First-principles data

Rb2Te2Se3 (space group C2/m) by r2SCAN+rVV10 → bare plasma frequency ωpl 3.12 eV, Fermi velocity vF (rms) 6.97 ×10⁵ m/s, ρ·λ 43.9 ×10⁻¹⁶ Ω m², lowest plasma frequency ωp 0.37 eV, highest plasma frequency ωp in any direction 5.32 eV, best-axis ρλ 16.1 ×10⁻¹⁶ Ω m²
VFe3Ga (space group Cmcm, no. 63) by r²SCAN → logarithmic volume derivative of the magnetic moment 1.24, bulk modulus B 147 GPa
ordered InSe0.5S0.5 (space group P3m1, no. 156) by r2SCAN+rVV10 → E_hull 159 meV/atom, cohesive energy 3.29 eV per atom, mass per unit volume 4.39 g cm⁻³
ordered Ba1.5Sr3.5Ga2 (space group C2/m, no. 12) by r²SCAN → Ba 5d partial density of states at the Fermi level per eV per Ba atom 0.54, Sr 4d partial density of states at the Fermi level per eV per Sr atom 0.44, Ga 4s partial density of states at the Fermi level per eV per Ga atom 0.010, Ga 4p partial density of states at the Fermi level per eV per Ga atom 1.08
In4AlGaN6 (space group Pm, no. 6) by vdW-DF-C09 (remark: doubtful: it includes the strain energy of another functional's geometry) → E_form -0.49 eV per atom
Mn2Pd3O8 (space group C2/m, no. 12), at 600 K by r2SCAN+U → κL 7.7 W m⁻¹ K⁻¹, lattice thermal conductivity κl in the absence of isotopic disorder 7.8 W m⁻¹ K⁻¹, lattice thermal conductivity κL for 100 nm grains 5.2 W m⁻¹ K⁻¹, thermal diffusivity of the lattice 2.4 mm²/s, isochoric volumetric heat capacity 3.26 MJ/(m³ K), heat-capacity-weighted anharmonic phonon linewidth as a percentage of frequency 2.3
AuPb (space group P63/mmc, no. 194) by r²SCAN → volume 25.5 Å3/atom
Ti6NbVCN7 (space group R3m) by r²SCAN → mass per unit volume 5.84 g cm⁻³, cohesive energy 6.69 eV per atom, N(EF) 0.428 per eV per atom
C15H5BBr2Cl4F2N2O (space group P-1, no. 2) by r2SCAN+rVV10 → average Bader charge of Cl -0.15 e, average Bader charge of F -0.86 e
SrCu5 (space group F-43m, no. 216) by r2SCAN+SOC → density of states within about 0.2 eV of the Fermi energy 0.559 states/eV per atom
NbFe6Al5 (space group P2/m, no. 10) by r²SCAN → mass per unit volume 6.08 g cm⁻³, energy relative to competing phases 100 meV/atom, cohesive energy 4.55 eV per atom, N(EF) 0.41 per eV per atom
FeGe16Si6O44(PO4) (space group P1) by HSE06 → calculated Eg 4.86 eV
Co2TeO6 (space group P-31m, no. 162) by r2SCAN+U+rVV10 → interlayer slip barrier per unit area 2.33 meV/Å²
RaAsH (space group R3m) by r2SCAN+rVV10 → electric field gradient Vzz at H 1.32 ×10²¹ V/m², EFG asymmetry (H) 0.00, abs(CQ) for H 0.091 MHz, highest H NQR frequency 0.068 MHz
GdI2 (space group R3m) by r2SCAN+rVV10 → electron effective mass 31.00 m₀
AlZn3 (space group Pm-3m, no. 221), on the lattice of AlPd3 by HSE06 → density of states within about 0.2 eV of the Fermi energy 0.233 states/eV per atom, ⟨vF⟩ 15.57 10⁵ m/s